r2SCAN+rVV10 gives the Ti6O(10-10)/V3S(101) interface an interface separation energy of 3.93 J m⁻², a shortest film–substrate distance of 2.42 angstrom and an interfacial contact potential of -0.79 eV.